Calculated properties

Tl$_{2}$MnScO$_{6}$ (P1) / r2SCAN meta-GGA / cell volume V 123.2 Å³ / number of formula units Z 1